Calculated properties

DFT (r2SCAN) run on intermetallic VMoNi (P4/nmm) finished: E_f = -0.1 eV/atom
r²SCAN+U run on Li₂FeSiO₄ (Pnma) finished: bulk modulus = 88 GPa
DFT (r2SCAN) run on FeCo3 (C2/m) finished: bulk modulus = 201 GPa
DFT (r2SCAN) run on YPd2Ge2 (I4/mmm) finished: relative increase in electrical resistivity with temperature at room temperature = 0.35 % per K, 77 K resistivity = 4.0 μΩ-cm, 300 K resistivity of a 8 nm line along the most conductive of the three axes = 19 μΩ-cm, current-weighted electron mean free path at room temperature = 6.2 nm, Drude relaxation time at room temperature = 7.9 fs, electronic thermal conductivity κe at room temperature estimated using the Wiedemann-Franz law = 36 W m⁻¹ K⁻¹
r²SCAN+rVV10 run on C₈H₃₀N₄O₂₄Sc₂ (P-1) finished: shortest H–O bond length = 0.97 Å, shortest H–C bond length = 1.09 Å, shortest N–O bond length = 1.21 Å, shortest C–O bond length = 1.43 Å, shortest Sc–O bond length = 2.04 Å
r²SCAN with HSE06 band edges run on La3CuGeS7 (P63), La vacancy (remark: further charges may be stable) finished: unpaired-electron count n_unp at a net charge of +1 = 0.00, unpaired-electron count n_unp at a net charge of -2 = 1, unpaired-electron count n_unp at a net charge of -3 = 0.00
DFT (r2SCAN) run on Y2PtCu3Ge4 (P-4m2) finished: bare conduction-electron plasma energy Ep = 4.71 eV, lowest unscreened intraband plasma energy over electric-field directions = 4.21 eV, first (lowest) plasmon energy = 15.67 eV, localised surface plasmon Q factor (−ε1/ε2) for 633 nm light = 0.22, solar absorptance at zero transmittance = 38 %, VLT (10 nm film) = 28 %
DFT (LDA) run on In3AlS6 (Cm) finished: cell volume per atom = 21 Å^3/atom
DFT (r2SCAN) run on calcium bismuth bromide (Ca₂BiBr) (R-3m), +2% uniaxial strain along [0001] finished: lowest ω_opt(Γ) (< 0 if imaginary) = 35.25 cm^-1
r²SCANh run on Cu₂SnSiS₄ (P3₁21) finished: theoretical smallest direct band-gap energy Eg,dir = 2.50 eV, theoretical energy gap including spin-orbit interaction = 2.08 eV, crystal density = 4.13 g/cm^3, energy above the lowest-energy combination of other phases = 36 meV/atom
DFT (r2SCAN) run on Ba₂AgSbO₆ (I4/m), at 300 K finished: a-axis lattice thermal conductivity of a single 100 nm grain = 2.1 W m⁻¹ K⁻¹, intragranular κ_lat along the b axis (grain size 100 nm) = 2.1 W m⁻¹ K⁻¹, κL along c in a single 100 nm grain = 0.97 W m⁻¹ K⁻¹
DFT (PBEsol) run on Zr₂CN₄ (P-3m1) finished: Debye temperature ΘD from the average sound velocity = 383.4 K
DFT (r2SCAN) run on intermetallic LaAu₃Bi (Cmcm) finished: theoretical bandgap energy = 0.0 eV
DFT (r2SCAN) run on zirconium aluminum telluride (Zr₆AlTe₂) (P-62m) finished: real part of the dielectric constant at a wavelength of 633 nm = -6.3, imaginary part of the dielectric constant at a wavelength of 633 nm = 25
DFT (r2SCAN) run on tungsten cobalt phosphide (WCoP) (P2₁/m) finished: density of electronic states at εF = 0.39 per eV per atom
DFT (r2SCAN) run on CuNiRhS4 (Imma) finished: zz component of the Cu electric-field-gradient tensor in its principal axis system = 0.93 ×10²¹ V/m², electric field gradient asymmetry η at the copper nucleus = 0.92, Cu NQCC (absolute value) = 4.96 MHz, highest nuclear quadrupole resonance frequency of copper = 2.81 MHz, zz component of the Ni electric-field-gradient tensor in its principal axis system = -2.64 ×10²¹ V/m², electric field gradient asymmetry η at the nickel nucleus = 0.31